Calculated properties

1. EuAgBi (P63/mmc): r²SCAN+rVV10 L* value 78, a* (CIELAB colour) -5, CIELAB b* (+ yellow, − blue) 1, C* value in CIELAB color space 5
2. C5H3CdN5O2 (P21/c): r²SCAN+rVV10 shifted to the HSE06 gap n(0) 1.82, optical permittivity ε_opt 3.30, index of refraction at 589 nm 1.87, birefringence Δn at long wavelengths 0.288, refractive-index anisotropy at 589 nm 0.312, Abbe number 21
3. KCdSb (Pnma): r²SCAN+rVV10 enthalpy of formation -0.52 eV per atom
4. C14H14O6 (P-1): r²SCAN+rVV10 number of 2p electrons per carbon atom in filled states 2.6, band center ε_2p − E_VBM of occupied C states -5.60 eV, number of 1s electrons per hydrogen atom in filled states 0.6, band center ε_1s − E_VBM of occupied H states -5.67 eV, number of 2p electrons per oxygen atom in filled states 4.4, band center ε_2p − E_VBM of occupied O states -4.84 eV
5. CuFe2H2As2O10 (P-1): r²SCAN+U shifted to the HSE06 gap direct-transition absorption onset at α = 1 × 10⁴ cm⁻¹ 3.35 eV, computed onset–gap separation (E_onset − E_gap) 0.01 eV, direct-transition absorption onset at α = 10 × 10⁴ cm⁻¹ 3.81 eV, absorption coefficient at 589 nm from direct transitions 0.00 per μm, ideal solar cell efficiency for a 0.5 μm thick absorber with direct absorption only 2.0 %
6. PdAs (P63/mmc): r2SCAN meta-GGA unscreened plasma frequency 6.80 eV, root mean square (RMS) electron velocity on the Fermi surface 8.50 ×10⁵ m/s, resistivity–mean free path product (ρλ) 9.55 ×10⁻¹⁶ Ω m², minimum plasma frequency 6.40 eV, max. plasma freq. 7.53 eV, figure of merit ρλ along the optimal transport axis 8.13 ×10⁻¹⁶ Ω m²
7. FrRbS (P-62m): rev-vdW-DF2 enthalpy of formation -1.06 eV per atom
8. Ni3PdPt12 (P4/mmm): r2SCAN meta-GGA nickel 3d density of states at the Fermi energy per eV per nickel atom 1.81, palladium 4d density of states at the Fermi energy per eV per palladium atom 0.99, platinum 5d density of states at the Fermi energy per eV per platinum atom 1.09